Computed values

Sn4SiGe3 [Cm] was studied in PW91, where its unit cell volume equals 474.0 Å³, its number of formula units Z equals 2 and its volume per atom equals 29.63 Å³.

MnFePt2 [I-4m2] was studied in WC, where its volume of the conventional unit cell equals 110.9 Å³ and its number of formula units Z equals 2.

monoclinic Ag2In2Se3S [No. 5] was studied in r2SCAN, where its unit-cell volume (16 atoms) equals 433.7 Å³.

hexagonal RbKAgSb [No. 187] was studied in r2SCAN, where its cell volume V equals 277.2 Å³ and its number of atoms in the cell equals 8.

Within r2SCAN+D3(BJ), hexagonal RaPdO3 [No. 186] is found to have a volume of the conventional unit cell (Z = 2) of 155.6 Å³.

V2AlC MAX phase was studied in PBEsol, where its unit cell volume (8 atoms) equals 93.53 Å³.

Ga3AlPAs3 [Amm2] was studied in r2SCAN, where its cell volume V equals 354.4 Å³ and its number of formula units Z equals 2.

tetragonal Ti2FePt [No. 123] was studied in PBEsol, where its volume of the unit cell equals 55.19 Å³ and its number of formula units Z equals 1.

orthorhombic La2Pt3In5 [No. 36] was studied in r2SCAN, where its unit cell volume (40 atoms) equals 913.2 Å³.

Within r2SCAN+rVV10, orthorhombic GeF2 [No. 62] is found to have a unit cell volume (12 atoms) of 180.6 Å³ and a volume per atom of 15.05 Å³.

cubic Ru2TaIn [No. 225] was studied in r2SCAN, where its cell volume (16 atoms) equals 253.4 Å³.

MoCoAl5 [P4/mmm] was studied in r2SCAN, where its unit-cell volume (Z = 1) equals 103.6 Å³.

Within r2SCAN, tetragonal ScPd2Si2 [No. 139] is found to have a volume of the unit cell of 160.0 Å³, a number of formula units Z of 2 and a volume per atom of 16.00 Å³.

monoclinic PbSi3C3Sn [No. 6] was studied in r2SCAN, where its unit-cell volume (Z = 1) equals 128.1 Å³.

Within r2SCAN+rVV10, rhombohedral Be3BC [No. 166] is found to have a cell volume (hexagonal axes, Z = 6) of 204.6 Å³.

D022 VNi3 was studied in MEAM (force field), where its unit cell volume equals 95.99 Å³ and its number of atoms in the cell equals 8.